DFT results

Within r2SCAN+rVV10 with HSE06 band edges, a Si-on-Al substitution in monoclinic indium aluminum antimonide InAl2Sb3 in Cc (4a position (0.0, 0.42, 1.0), optimal growth conditions for forming this defect) is found to have a formation energy (E_F = E_g/2) of 0.93 eV. Within HSE, a tetragonal nickel silver silicide Ni2AgSi(110) slab in P4/mmm (5.8 Å thin film) is found to have a calculated band gap of 0.00 eV. Within HISS+SOC, orthorhombic intermetallic TaRuIrRh in Pmmm is found to have a calculated band gap of 0.00 eV. trigonal rubidium thallium manganese bromide Rb3TlMn2Br8 in P-3m1 was studied in r2SCAN+U+rVV10, where its distance between the nearest manganese and bromine atoms equals 2.43 angstrom, its distance between the nearest thallium and bromine atoms equals 3.11 angstrom and its distance between the nearest rubidium and bromine atoms equals 3.25 angstrom. Within PET-OMat-S (machine-learned potential), tetragonal Ag2MgSiS4 in P-42m is found to have an elastic stiffness constant C44 of 23.24 GPa, a Voigt-Reuss-Hill Poisson ratio ν_VRH of 0.351, a polycrystalline longitudinal sound velocity of 4.720 km/s, a transverse elastic wave velocity in the polycrystal of 2.263 km/s and a Debye temperature from elastic constants of 270.0 K. MnSnAl in P42/mmc was studied in r²SCAN, where its density of electronic states g(E) within roughly 0.2 eV on either side of the Fermi level equals 0.412 states/eV per atom, its spin polarization around the Fermi energy equals 15.70 % and its highest spin moment of any atom equals 2.924 Bohr magnetons. defect chalcopyrite CdAl2Te4 in I-4 was studied in HSE, where its calculated band gap equals 2.50 eV. Within r²SCAN, orthorhombic mercury phosphide HgP2 in Pna21 is found to have a static k value of 15.5. a hexagonal intermetallic HfZrAu2Ga2(0001) slab in P-6m2 was studied in r²SCAN, where its work function equals 3.03 eV. Within r2SCAN+rVV10, cubic Cr (110) on a W (110) (Pm-3n) substrate is found to have a W_sep of 4.91 J/m², a shortest film–substrate distance of 2.46 angstrom and a work function of the film minus that of the substrate of 0.16 eV. Within rVV10, α-PbO in P4/nmm (+0.8% [100] uniaxial strain) is found to have a lowest zone-center optical phonon frequency (negative if imaginary) of 81.11 1/cm. trigonal intermetallic MoRu6Co3 in P3m1 (under biaxial strain of +3% in the (10-10) plane) was studied in HSE, where its calculated band gap equals 0.00 eV. full-Heusler MnCo2Ge was studied in r2SCAN+DMFT at 600 K with a fixed double counting, where its minimum of the magnetic-ion character at the VBM and at the CBM (DMFT, 0 if gapless or if the gap is set by a wide band) equals 0.00 % and its DMFT lasting moment m averaged over the Mn sites equals 3.35 Bohr magnetons. Li2VF6 in P42/mnm (at 300 K) was studied in r2SCAN+U, where its grain-interior phonon thermal conductivity parallel to a at 100 nm grain size equals 2.7 W/m·K, its b-axis lattice thermal conductivity of a single 100 nm grain equals 2.7 W/m·K and its c-axis lattice thermal conductivity of a single 100 nm grain equals 2.1 W/m·K. Within r²SCAN, rhombohedral intermetallic ScNi4Al3 in R-3m is found to have a Drude plasma energy ħΩ_p of 5.05 eV, a root-mean-square Fermi velocity of 5.30 ×10⁵ m/s, a ρ_0λ product of 10.7 ×10⁻¹⁶ Ω m², a lowest plasma frequency ω_p of 4.72 eV, a largest principal plasma frequency of 5.21 eV and a product of resistivity and electron mean free path along the most favourable axis of 10.2 ×10⁻¹⁶ Ω m². Rh2Pt in Immm was studied in r²SCAN, where its imaginary part of the dielectric constant due to interband transitions at 3 eV equals 15 and its imaginary part of the dielectric constant due to interband transitions at 5 eV equals 3.9.